Simulation summary

Within DFT (r2SCAN), MgOsIr$_2$ in Imm2 is found to have a conventional cell volume of 115.3 Å³ and a number of atoms in the cell of 8.

Within DFT (r2SCAN), Ag$_2$B$_2$Se$_3$S in C2 is found to have a conventional cell volume of 292.5 Å³ and a number of formula units Z of 2.

CuZr in Cmcm was studied in EAM (force field) (remark: doubtful: it relaxed to a cell whose proportions differ from the given one's by over 8%), where its conventional cell volume (8 atoms) equals 145.5 Å³.

LaZn3O4 in Pm-3n was studied in DFT (PBEsol), where its conventional cell volume equals 198.3 Å³, its number of atoms in the cell equals 16 and its volume per atom equals 12.39 Å³.

Within DFT (PBEsol), diindium pentatelluride in I4/m is found to have a conventional cell volume of 460.7 Å³, a number of formula units Z of 2 and a volume per atom of 32.91 Å³.

Within DFT (r2SCAN), Rh5Cd2SiB2 in P4/mbm is found to have a conventional cell volume of 257.4 Å³ and a number of atoms in the cell of 20.

CrNi$_2$Al$_3$ in P4/mmm was studied in DFT (PBEsol) (remark: not the ground state), where its conventional cell volume equals 73.46 Å³ and its number of atoms in the cell equals 6.

Ni$_2$Mo$_3$O$_8$ in P6$_3$mc was studied in r²SCAN+U+rVV10, where its conventional cell volume (26 atoms) equals 281.3 Å³.